r2SCAN+U gives K2Ti2O5 (space group Fdd2) a magnetic moment of 0.00 μB per formula unit. PBE predicts that cubic CaLa3 (space group Pm-3m, #221) has a magnetic moment of 0.00 μB per formula unit. vdW-DF-cx predicts that cubic Br6K2Sn has a magnetic moment of 0.00 μB per formula unit. r2SCAN predicts that monoclinic Ge4O9Sr (space group C2, #5) has a magnetic moment of 0.00 μB per formula unit. revPBE predicts that MnFe2Pd4Pt5 (space group Pmm2) (remark: another spin order may be lower) has a magnetic moment of 13.04 μB per formula unit. r2SCAN gives orthorhombic Ba3Ga2Si2 (space group Immm, #71) a magnetic moment of 0.00 μB per formula unit. r2SCAN+U gives triclinic Al3Mo4O20W (space group P-1, #2) (remark: the magnetic order is undecided) a magnetic moment of 0.00 μB per formula unit. optB88-vdW gives FeSi2 (space group P6/mmm) (remark: another spin order may be lower) a magnetic moment of 2.42 μB per formula unit.